Ta₃Ba₄NaO₁₂ in Im3̄m, cubic; r2SCAN meta-GGA; unit cell volume (Z = 2): 568.3 Å³
CeHf2N4 in Pnma; r2SCAN meta-GGA; unit cell volume: 357.8 Å³; number of formula units Z: 4
InGa2P3 in I-4m2; DFT-LDA; unit cell volume (12 atoms): 254.3 Å³; volume per atom: 21.19 Å³
Zn6MoWN8 in Pm; SevenNet-l3i5 (machine-learned potential); unit cell volume: 201.1 Å³; number of formula units Z: 1; volume per atom: 12.57 Å³